First-principles data

According to r2SCAN, trigonal ZnTcRe (P3̄m1, No. 164) has a total spin moment of 0.00 μB per formula unit.

According to vdW-DF-cx, hexagonal RhTeI (P6₃mc, No. 186) has a total magnetic moment per formula unit of 0.00 μB.